r2SCAN run on orthorhombic La2SSe2 (Cmcm) finished: conventional cell volume = 576.6 Å³, number of formula units Z = 4, volume per atom = 28.83 Å³